When sodalite-type tetracalcium trialuminate is calculated with r2SCAN shifted to the HSE06 gap, the onset of direct absorption at 10 per μm is 6.68 eV, the direct absorption at 589 nm is 0.00 per μm and the efficiency of an ideal solar cell 0.5 μm thick by direct absorption is 0.0 %.
When α-rhodium(III) oxide is calculated with r2SCAN, the density is 7.96 g/cm³, the energy above competing phases is 7 meV/atom and the cohesive energy is 4.75 eV/atom. Measurements on it find a density of 8.2 g/cm³ (rhombohedral).
When Cl7Dy2Rb [Pnma, No. 62] is calculated with HSE06 (remark: 4f levels left out), the calculated least direct gap is 5.83 eV.
When Ag2SrCdCl6 [R3] is calculated with r2SCAN, the mean electron mass is 0.37 electron masses.
We ran r2SCAN on Au8SiZn2 [Immm, No. 71] and found that its nearest neighbours (Au–Si) is 2.46 Å, its nearest neighbours (Au–Zn) is 2.71 Å and its nearest neighbours (Au–Au) is 2.79 Å.
We ran r2SCAN with HSE06 band edges on the Cd vacancy (V_Cd) in ordered Mg0.5Cd0.5SiP2 [I-4, No. 82] (in the growth that favours it most) and found that its formation energy with Fermi level in mid gap is 2.08 eV.
We ran r2SCAN on O6PbSnSr2 [P21/c, No. 14] and found that its lattice constant a is 5.800 Å, its lattice constant b is 5.871 Å, its lattice constant c is 10.06 Å, its density is 7.080 g/cm³, its mean distance to the nearest neighbour is 2.165 Å and its β of the conventional cell is 125.1 °.
When interstitial O in 2H-WS2 [P63/mmc] (in the growth that favours it most) is calculated with r2SCAN+rVV10 with HSE06 band edges (remark: further charges may be stable), the formation energy with Fermi level in mid gap is 2.05 eV.
We ran r2SCAN+rVV10 on Ba2CuAl [R3m] and found that its states at the Fermi level per eV per atom of its element (Ba 5d) is 0.65, its states at the Fermi level per eV per atom of its element (Cu 3d) is 0.075 and its states at the Fermi level per eV per atom of its element (Al 3p) is 0.80.
We ran r2SCAN on FeNb2V [P4/mmm, No. 123] and found that its quadrupole coupling size (V) is 3.27 MHz, its highest NQR line (V) is 0.700 MHz, its field gradient Vzz (Fe) is -2.82 ×10²¹ V/m² and its field gradient's asymmetry (Fe) is 0.00.
When Al5Pd6Ti [Immm, No. 71] is calculated with r2SCAN, the interband ε2 (0.5 eV) is 89, the interband ε2 (0.75 eV) is 54, the interband ε2 (1 eV) is 38, the interband ε2 (1.25 eV) is 32, the interband ε2 (1.5 eV) is 27 and the interband ε2 (2 eV) is 15.
We ran r2SCAN+U on IMnO2Sr [Cmcm, No. 63] (at 300 K) and found that its lattice thermal conductivity is 4.0 W/(m K), its isotopically pure lattice thermal conductivity is 4.0 W/(m K), its lattice thermal conductivity in 100 nm grains is 3.4 W/(m K), its lattice thermal diffusivity is 2.5 mm²/s, its isochoric heat capacity is 1.62 MJ/(m³ K) and its heat capacity weighted anharmonic linewidth percent of frequency is 2.0.